Simulation summary

Crystal & Symmetry & Method & Result & lab value \\
\hline
cubic Tb2PdTl & Fm-3m, no. 225 & DFT-PBE & calculated density 10.48 g/cm³; formation energy with respect to competing phases 100 meV atom⁻¹; density of states at the Fermi level 0.88 per eV per atom & - \\
rhombohedral InF3 & R-3c, no. 167 & r2SCAN+rVV10 & calculated density 5.11 g/cm³; formation energy with respect to competing phases 9 meV atom⁻¹; E_coh per atom 4.16 eV/atom & density 4.39 g/cm³ (hexagonal, 298 K), cohesive energy 4.31 eV per atom (heats of formation) \\